Calculated properties

compound & space group & functional & result \\
\hline
Be2C & Fm-3m, cubic & r²SCAN+rVV10 & unit cell volume 80.52 Å³; number of formula units Z 4 \\
Ti6SnBi & Pm-3 & r2SCAN & cell volume (8 atoms) 148.2 Å³; volume per atom 18.53 Å³ \\
TiGeSi & Fdd2, orthorhombic & r²SCAN+rVV10 & conventional cell volume 354.7 Å³; number of atoms in the cell 24; volume per atom 14.78 Å³ \\
La4Ir8Si3Ge5 & C2, monoclinic & r2SCAN & volume of the conventional unit cell 731.7 Å³; number of formula units Z 2; volume per atom 18.29 Å³ \\
Nb2TiWC4 & P3m1 & HSE06 & unit cell volume (8 atoms) 100.4 Å³ \\
Hf5ZrCo2 & Cm & HSE06 & unit-cell volume 311.9 Å³; number of formula units Z 2 \\
GaAl3As4 & R3m, rhombohedral & r2SCAN & volume of the conventional unit cell (hexagonal axes, 24 atoms) 548.4 Å³ \\
Cu6BiAsS8 & F-43m, cubic & PBEsol & volume of the unit cell 1214 Å³; number of atoms in the cell 64 \\
Mg2MnTa2O8 & C2/c, monoclinic & r²SCAN+U & volume of the conventional unit cell 593.8 Å³; number of atoms in the cell 52; volume per atom 11.42 Å³ \\
Cu2Al2SeSTe2 & C2, monoclinic & r2SCAN & cell volume 376.1 Å³; number of atoms in the cell 16 \\
Na2AuCuSe2 & C2/m & SG4 & volume of the conventional unit cell (12 atoms) 302.7 Å³; volume per atom 25.23 Å³ \\
MgB & R-3m, rhombohedral & r2SCAN & conventional cell volume (hexagonal axes, Z = 6) 150.8 Å³ \\
ScVSi2 & Pmc21, orthorhombic & PBEsol & unit-cell volume 120.2 Å³; number of formula units Z 2 \\
chalcopyrite MgGeP2 & - & r2SCAN & conventional cell volume (16 atoms) 352.8 Å³ \\
Sc3Hf2Si3 & P63/mcm & r2SCAN & unit-cell volume 306.7 Å³; number of formula units Z 2 \\
CSe & Pnma, orthorhombic & r²SCAN+D3(BJ) & volume of the conventional unit cell 216.5 Å³; number of atoms in the cell 8 \\
Zr2AuZn3 & R-3m, rhombohedral & SOGGA11 & conventional cell volume (hexagonal axes, Z = 3) 323.1 Å³; volume per atom 17.95 Å³ \\
Ni2Mo2Si3Ge & P4mm & optPBE-vdW & unit cell volume 107.9 Å³; number of formula units Z 1; volume per atom 13.48 Å³ \\
Sn3S4Se2 & C2/m, monoclinic & vdW-DF-C09 & cell volume (18 atoms) 433.2 Å³ \\
Hf3Zr3TcBi2 & P-62m, hexagonal & r2SCAN & unit cell volume 201.1 Å³; number of atoms in the cell 9; volume per atom 22.34 Å³ \\
ZrO2 & P42/nmc, tetragonal & PET-OMat-S+D3(BJ) (machine-learned potential) & volume of the unit cell (6 atoms) 67.85 Å³; volume per atom 11.31 Å³ \\
Sm7Hg6Si2 & I4/mmm, tetragonal & r2SCAN & conventional cell volume 792.0 Å³; number of formula units Z 2 \\
Mo3Mn & Pm-3n & r2SCAN & cell volume V 119.9 Å³; number of formula units Z 2 \\
V2CuPtPd12 & I4/mmm, tetragonal & r2SCAN & volume of the conventional unit cell 462.2 Å³; number of formula units Z 2; volume per atom 14.44 Å³ \\
CdIn2SiAs4 & I-42m, tetragonal & vdW-DF-cx & conventional cell volume (Z = 2) 426.9 Å³ \\
MgCuO2 & I4mm & vdW-DF3-opt2 & volume of the unit cell 106.5 Å³; number of atoms in the cell 8 \\
In2SeS & P-6m2, hexagonal & PBE+D3(BJ) & unit-cell volume 222.1 Å³; number of formula units Z 2 \\
alpha-CsPbBr3 & - & PBEsol & unit-cell volume 201.5 Å³; number of formula units Z 1 \\
LuCuAl4Ge2 & R-3m, rhombohedral & r2SCAN & unit-cell volume (hexagonal axes) 439.8 Å³; number of atoms in the cell 24 \\
NaHo4Co10P10 & I4/m, tetragonal & PBE & volume of the unit cell 685.0 Å³; number of formula units Z 2 \\
CI4 & I-42m, tetragonal & r²SCAN+D3(BJ) & cell volume 373.6 Å³; number of formula units Z 2 \\
Y2AsO & Pmmn & r2SCAN & volume of the unit cell 167.8 Å³; number of atoms in the cell 8; volume per atom 20.97 Å³ \\